DFT results

According to r²SCAN with HSE06 band edges, the O self-interstitial (O_{i}) in CaSc2O4 (calcium scandium oxide) (Fd-3m) (remark: further charges may be stable) has an unpaired-electron count n_unp at a net charge of +1 of 1, an unpaired-electron count n_unp at a net charge of 0 of 0.00 and an unpaired-electron count n_unp at a net charge of -2 of 0.00.
According to r²SCAN with HSE06 band edges, the Sn self-interstitial (Sn_{i}) in TiSn9O20 (titanium tin oxide) (C2/m) (remark: further charges may be stable) has an unpaired-electron count n_unp at a net charge of +4 of 0.00, an unpaired-electron count n_unp at a net charge of +3 of 1 and an unpaired-electron count n_unp at a net charge of +2 of 0.00.
According to r²SCAN with HSE06 band edges, the O self-interstitial (O_{i}) in Sr6ZrO8 (strontium zirconium oxide) (Fm-3m) has an unpaired-electron count n_unp at a net charge of +1 of 1, an unpaired-electron count n_unp at a net charge of 0 of 0.00, an unpaired-electron count n_unp at a net charge of -1 of 1 and an unpaired-electron count n_unp at a net charge of -2 of 0.00.
According to r²SCAN with HSE06 band edges, a Co-on-Al substitution (Co_{Al}) in Al2O3 (aluminum oxide) (Pna2_1) (crystallographic site 4a located at 0.18, 0.66, 0.01) has an unpaired-electron count n_unp at a net charge of +1 of 1, an unpaired-electron count n_unp at a net charge of 0 of 0.00, an unpaired-electron count n_unp at a net charge of -1 of 3 and an unpaired-electron count n_unp at a net charge of -2 of 2.
At the r²SCAN+rVV10 with HSE06 band edges level, Se on S's site in GeSeS (P21/c) shows an unpaired-electron count n_unp at a net charge of +1 of 1 and an unpaired-electron count n_unp at a net charge of 0 of 0.00.
At the r²SCAN with HSE06 band edges level, As on Se's site in Sc2Se3 (C2/m) (site 8j at 0.25 0.34 0.76) shows an unpaired-electron count n_unp at a net charge of +1 of 2, an unpaired-electron count n_unp at a net charge of 0 of 1 and an unpaired-electron count n_unp at a net charge of -1 of 0.00.
At the r²SCAN+rVV10 with HSE06 band edges level, a Mn-on-Ag substitution (Mn_{Ag}) in BaAgSb (barium silver antimonide) (P6_3/mmc) shows an unpaired-electron count n_unp at a net charge of +1 of 5 and an unpaired-electron count n_unp at a net charge of 0 of 4.
At the r²SCAN with HSE06 band edges level, a Mg interstitial (Mg_{i}) in C (Fd-3m) (remark: further charges may be stable) shows an unpaired-electron count n_unp at a net charge of +2 of 0.00, an unpaired-electron count n_unp at a net charge of +1 of 1 and an unpaired-electron count n_unp at a net charge of 0 of 0.00.
At the r²SCAN with HSE06 band edges level, a F-on-O substitution (F_{O}) in monoclinic RbTaO3 (Wyckoff site 4i, x = 0.33, y = 0, z = 0.91) (remark: further charges may be stable) shows an unpaired-electron count n_unp at a net charge of +1 of 0.00 and an unpaired-electron count n_unp at a net charge of 0 of 1.
At the r²SCAN with HSE06 band edges level, a N-on-O substitution (N_{O}) in ordered inverse spinel Mg2TiO4 (Wyckoff position 8d at (0.26, 0.48, 0.98)) (remark: further charges may be stable) shows an unpaired-electron count n_unp at a net charge of +3 of 0.00, an unpaired-electron count n_unp at a net charge of +2 of 1, an unpaired-electron count n_unp at a net charge of 0 of 1 and an unpaired-electron count n_unp at a net charge of -1 of 0.00.
At the r²SCAN+rVV10 with HSE06 band edges level, an As-on-Ge substitution (As_{Ge}) in β-GeS2 (P2_1/c) (reduced coordinates (0.34, 0.5, 0.7), position 4e) shows an unpaired-electron count n_unp at a net charge of +1 of 0.00, an unpaired-electron count n_unp at a net charge of 0 of 1 and an unpaired-electron count n_unp at a net charge of -1 of 0.00.
According to r²SCAN with HSE06 band edges, a Cl-on-O substitution (Cl_{O}) in PX-phase PbTiO3 (Wyck. 8h, x/a = 0.26, y/b = 0.55, z/c = 0) has an unpaired-electron count n_unp at a net charge of +1 of 0.00, an unpaired-electron count n_unp at a net charge of 0 of 1 and an unpaired-electron count n_unp at a net charge of -1 of 0.00.
At the r²SCAN with HSE06 band edges level, a N-on-O substitution (N_{O}) in β-Li3PO4 (Wyckoff site 4b, x = 0.21, y = 0.69, z = 0.4) shows an unpaired-electron count n_unp at a net charge of +1 of 2, an unpaired-electron count n_unp at a net charge of 0 of 1 and an unpaired-electron count n_unp at a net charge of -1 of 0.00.
At the r²SCAN with HSE06 band edges level, a vacant Si site (Va_{Si}) in chalcopyrite MgSiAs2 (remark: further charges may be stable) shows an unpaired-electron count n_unp at a net charge of +2 of 0.00, an unpaired-electron count n_unp at a net charge of +1 of 1, an unpaired-electron count n_unp at a net charge of 0 of 0.00 and an unpaired-electron count n_unp at a net charge of -3 of 1.
At the r²SCAN with HSE06 band edges level, N on S's site in GeSiS4 (I-4) shows an unpaired-electron count n_unp at a net charge of +1 of 0.00, an unpaired-electron count n_unp at a net charge of 0 of 1 and an unpaired-electron count n_unp at a net charge of -1 of 0.00.
According to r²SCAN with HSE06 band edges, F on S's site in RhSbS3 (Pnma) (site 4c at 0.17 0.25 0.49) has an unpaired-electron count n_unp at a net charge of +1 of 0.00, an unpaired-electron count n_unp at a net charge of -1 of 0.00 and an unpaired-electron count n_unp at a net charge of -2 of 1.